We ran HSE on AlInGa2N2As2 (space group No. 6) and found that its unit-cell volume is 138.1 Å³ and its number of formula units Z is 1.
We ran GGA-PBEsol on Fr3IrF6 (space group No. 225) and found that its unit cell volume is 890.8 Å³ and its number of formula units Z is 4.
We ran vdW-DF-cx on SrCa3Te4 (space group Cmmm) and found that its volume of the conventional unit cell is 523.0 Å³, its number of formula units Z is 2 and its volume per atom is 32.69 Å³.
When CoPt (space group P4/nmm) is calculated with MACE-MPA-0 (machine-learned potential), the unit-cell volume is 54.20 Å³ and the number of formula units Z is 2.
When Cs2LiFeC6N6 (space group Fm-3m) is calculated with GGA-PBEsol, the cell volume V (Z = 4) is 1137 Å³.
We ran SevenNet-l3i5 (machine-learned potential) on KTaO2S (space group No. 123) and found that its cell volume (5 atoms) is 81.30 Å³ and its volume per atom is 16.26 Å³.
We ran r²SCAN on MnRe2O6 (space group No. 162) and found that its unit cell volume is 88.74 Å³ and its number of atoms in the cell is 9.
When NaLiSi4N6 (space group Cm) is calculated with PET-OMat-S (machine-learned potential), the cell volume V is 249.6 Å³ and the number of formula units Z is 2.
We ran r2SCAN+U+rVV10 on Cu(HCO3)(NO3) (space group Pmn21) and found that its conventional cell volume is 452.4 Å³ and its number of formula units Z is 4.
When Cu2AlBS4 (space group P1) is calculated with GGA-PBEsol, the unit cell volume (Z = 2) is 256.3 Å³ and the volume per atom is 16.02 Å³.
When Ca3Ag8Sn (space group No. 160) is calculated with r²SCAN, the cell volume V (hexagonal axes) is 767.5 Å³ and the number of formula units Z is 3.
We ran r²SCAN on ZrNbCr (space group No. 74) and found that its unit cell volume is 221.2 Å³ and its number of formula units Z is 4.
When InSeBr (space group No. 156) is calculated with DFT-LDA, the conventional cell volume is 78.59 Å³, the number of formula units Z is 1 and the volume per atom is 26.20 Å³.
We ran GGA-PBEsol on Ni4Mn3Cu (space group No. 42) (remark: doubtful) and found that its unit cell volume is 352.3 Å³, its number of atoms in the cell is 32 and its volume per atom is 11.01 Å³.
We ran r²SCAN on YScIn4Al2N8 (space group No. 42) and found that its cell volume (64 atoms) is 751.9 Å³.
We ran HSE on Ag2TeBr4I2 (space group No. 87) and found that its conventional cell volume is 668.3 Å³, its number of formula units Z is 2 and its volume per atom is 37.13 Å³.